DFT results

* Ca3Mg3In2Ga in P-62m: SOGGA (remark: doubtful) density of states within about 0.2 eV of the Fermi level 0.515 states/eV per atom
* A15 PtV3 in Pm-3n, at a pressure of 3 GPa: TM density of states within about 0.2 eV of the Fermi level 1.406 states/eV per atom
* GeRu2SiTa2 in Pm: AM05 density of states within about 0.2 eV of the Fermi level 0.733 states/eV per atom
* HfSnS3Te in P3m1: vdW-DF2 density of states within about 0.2 eV of the Fermi level 0.413 states/eV per atom
* Pd in Fm-3m, +3.6% uniaxial strain along [110]: GGA-PBEsol density of states within about 0.2 eV of the Fermi level 2.133 states/eV per atom, mean Fermi velocity 3.049 10⁵ m/s, Drude plasma energy (mean over directions) 7.545 eV, resistivity times mean free path, ρλ (mean over directions) 4.021 10⁻¹⁶ Ω m², energy relative to the unstrained cell 6.682 meV/atom, uniaxial stress, positive in tension 3.466 GPa [experiment: unstrained Pd (Fm-3m): plasma energy = 6.5 eV (crystalline, Drude range up to 0.16 eV, damping 0.16 eV, optical)]
* MgSr2Zn in Fm-3m: HSE density of states within about 0.2 eV of the Fermi level 0.684 states/eV per atom, mean Fermi velocity 6.007 10⁵ m/s, shear modulus (Hill average) 13.65 GPa, Young's modulus (Hill average) 33.57 GPa, elastic constant C11 33.34 GPa, elastic constant C12 14.41 GPa
* Ag3In in I4/mmm, uniaxial strain ε = -1.6% along [001]: GGA-PBEsol density of states within about 0.2 eV of the Fermi level 0.278 states/eV per atom, mean Fermi velocity 13.23 10⁵ m/s, energy relative to the unstrained cell 0.424 meV/atom, uniaxial stress, positive in tension -0.629 GPa
* MgNbPd6 in P4/mmm: GGA-PBEsol density of states within about 0.2 eV of the Fermi level 0.446 states/eV per atom, shear modulus (Hill average) 81.48 GPa, Young's modulus (Hill average) 212.5 GPa, elastic constant C11 255.3 GPa, elastic constant C12 148.6 GPa, elastic constant C13 144.6 GPa
* Au4Cd3Zr2 in C2/m: LDA density of states within about 0.2 eV of the Fermi level 0.442 states/eV per atom
* HfPt2Au in P4/mmm: optB88-vdW density of states within about 0.2 eV of the Fermi level 1.021 states/eV per atom, mean Fermi velocity 2.334 10⁵ m/s
* GaInNSb in Pmn2_1: r²SCAN density of states within about 0.2 eV of the Fermi level 0.246 states/eV per atom
* CoSiTi in P-62m, -4.5% equibiaxial strain in (10-10): TM density of states within about 0.2 eV of the Fermi level 0.779 states/eV per atom
* BiTaZn in I4/mmm: r2SCAN+D3(BJ)+SOC density of states within about 0.2 eV of the Fermi level 0.322 states/eV per atom
* NSc6Sn2 in Fm-3m: HSE12 density of states within about 0.2 eV of the Fermi level 0.724 states/eV per atom
* Zr2CO in R-3m, -1% uniaxial strain along [0001]: HSE density of states within about 0.2 eV of the Fermi level 0.230 states/eV per atom, mean Fermi velocity 7.659 10⁵ m/s, energy relative to the unstrained cell 1.227 meV/atom, uniaxial stress, positive in tension -2.965 GPa
* Cu7Al3 in C2/m, (110) surface, 14.3 Å film: LDA density of states within about 0.2 eV of the Fermi level 0.291 states/eV per atom
* AuSbSn in P2_13, (001) face, film thickness 13.3 Å: TM (remark: doubtful) density of states within about 0.2 eV of the Fermi level 0.319 states/eV per atom
* GeSi3W4 in C2/m: r2SCAN+rVV10 density of states within about 0.2 eV of the Fermi level 0.541 states/eV per atom
* Al2CuIr in P4/mmm: GGA-PBEsol density of states within about 0.2 eV of the Fermi level 0.272 states/eV per atom, mean Fermi velocity 6.861 10⁵ m/s, shear modulus (Hill average) 82.28 GPa, Young's modulus (Hill average) 214.3 GPa, Poisson's ratio (Hill average) 0.302, longitudinal speed of sound in a polycrystal 5.448 km/s
* S3Se3SnTi2 in P3m1: LDA density of states within about 0.2 eV of the Fermi level 0.210 states/eV per atom
* AlPt2 in P6_3/mmc: r2SCAN+SOC density of states within about 0.2 eV of the Fermi level 0.310 states/eV per atom
* CrRhPd6 in P4/mmm: MS-B86bl (remark: not the ground state; doubtful) density of states within about 0.2 eV of the Fermi level 1.248 states/eV per atom, spin polarisation near the Fermi level 36.22 %, largest spin moment on one atom 3.227 μB
* Au2In4Sn in I4mm, -3.6% uniaxial deformation along [001], cell otherwise fixed: GGA-PBEsol density of states within about 0.2 eV of the Fermi level 0.422 states/eV per atom, energy relative to the unstrained cell 8.480 meV/atom, uniaxial stress, positive in tension -3.427 GPa
* MgNi4Si3Y2 in P-4m2, (110) plane strained biaxially by +1.5%, remaining dimensions unchanged: rMGGAC (remark: doubtful: the run may have ended in a false, metastable or unconverged electronic or spin state) density of states within about 0.2 eV of the Fermi level 0.642 states/eV per atom